crystal & space group & system & method & result \\
\hline
rhombohedral ordered Mg$_{0.5}$Zn$_{0.5}$Se & R-3m & -3.6% uniaxial deformation along [0001], cell otherwise fixed & GGA-PBE & strain-induced change in total energy 10.70 meV per atom; longitudinal stress in uniaxial tension (+) or compression (−) -4.717 GPa \\
trigonal ordered AlP$_{0.5}$Sb$_{0.5}$ & P3m1 & -4.5% (0001) biaxial strain, out-of-plane dimension fixed & GGA-PBEsol & strain-induced change in total energy 55.04 meV per atom; average of the two in-plane principal stresses (tension taken as positive) -8.690 GPa \\
B3 beryllium sulfide & - & +1.5% uniaxial deformation along [111] & PET-OMAD-S (machine-learned potential) & strain-induced change in total energy 1.740 meV per atom; longitudinal stress in uniaxial tension (+) or compression (−) 2.663 GPa \\
trigonal GaSrGeH & P3m1 & under biaxial strain of +1.5% in the (0001) plane & PET-OMAD-S+D3(BJ) (machine-learned potential) & strain-induced change in total energy 3.522 meV per atom; average of the two in-plane principal stresses (tension taken as positive) 2.089 GPa \\
Si2GeSn & P-4m2 & -2% biaxial strain in the (001) plane & CHGNet 0.3.0 (machine-learned potential) & strain-induced change in total energy 2.919 meV per atom; average of the two in-plane principal stresses (tension taken as positive) -1.030 GPa \\
wurtzite aluminum nitride & P6$_3$mc & under biaxial strain of +1% in the (0001) plane & PBE+D4 & strain-induced change in total energy 2.836 meV per atom; average of the two in-plane principal stresses (tension taken as positive) 4.452 GPa \\
tetragonal ordered Sn$_{0.25}$Si$_{0.25}$Ge$_{0.5}$ & P-4m2 & under biaxial strain of +1% in the (001) plane & RPBE & strain-induced change in total energy 1.624 meV per atom; average of the two in-plane principal stresses (tension taken as positive) 0.966 GPa \\
trigonal magnesium germanium nitride & P3m1 & under biaxial strain of +1.6% in the (0001) plane & PET-MAD-S 1.6 (machine-learned potential) & strain-induced change in total energy 6.134 meV per atom; average of the two in-plane principal stresses (tension taken as positive) 4.963 GPa \\
delta′-dititanium nitride & - & +3% (001) biaxial strain, out-of-plane dimension fixed & PET-OMAD-S (machine-learned potential) & strain-induced change in total energy 30.53 meV per atom; average of the two in-plane principal stresses (tension taken as positive) 12.18 GPa \\
CoNiCu2 & P3m1 & -2.4% biaxial strain in the (0001) plane & EAM (force field) & strain-induced change in total energy 15.14 meV per atom; average of the two in-plane principal stresses (tension taken as positive) -9.362 GPa \\
orthorhombic boron nitride & Fmm2 & under biaxial strain of +0.5% in the (010) plane & DFT-LDA & strain-induced change in total energy 1.526 meV per atom; average of the two in-plane principal stresses (tension taken as positive) 5.495 GPa \\
trigonal cadmium metaarsenate & P-31m & +2.25% uniaxial deformation along [0001], cell otherwise fixed & PET-OMAD-S (machine-learned potential) & strain-induced change in total energy 2.681 meV per atom; longitudinal stress in uniaxial tension (+) or compression (−) 3.322 GPa \\